Calculated properties

r2SCAN+rVV10 predicts that Mg3Si(BO3)2(CO3)2 (space group R-3, #148) has a volume of the unit cell (hexagonal axes, Z = 3) of 517.8 Å³ and a volume per atom of 8.630 Å³.

PBE+D3(BJ) predicts that fcc Al has a unit cell volume (4 atoms) of 62.57 Å³ and a volume per atom of 15.64 Å³.

PBE predicts that Li15Gd2Cu3 (space group P4/mmm, #123) has a conventional cell volume (20 atoms) of 394.2 Å³.

HSE06+D3 predicts that CdIn2SiAs4 (space group I-42m, #121) has a volume of the conventional unit cell (16 atoms) of 401.8 Å³.

PBE gives Hf2TiC3 (space group P-3m1, #164) a unit cell volume of 69.77 Å³ and a number of atoms in the cell of 6.

r2SCAN+rVV10 gives La5As4Se (space group Immm, #71) a conventional cell volume of 583.0 Å³, a number of formula units Z of 2 and a volume per atom of 29.15 Å³.

PBE gives PdNiGe2 (space group Pmn2_1, #31) a unit cell volume (Z = 2) of 121.8 Å³.

PBE predicts that β-Hf has a cell volume (2 atoms) of 44.38 Å³.

HSE06 predicts that MgHfIrRh (space group F-43m, #216) has a conventional cell volume (16 atoms) of 253.6 Å³.

PBE gives Ru2BeSi (space group Fm-3m, #225) a unit cell volume of 187.5 Å³ and a number of formula units Z of 4.

r2SCAN+U+rVV10 gives FeH2BO3(OH) (space group P-1) a unit cell volume of 158.4 Å³ and a number of atoms in the cell of 18.

PBEsol gives WGe2 (space group I4/mmm, #139) a unit cell volume of 89.30 Å³ and a number of atoms in the cell of 6.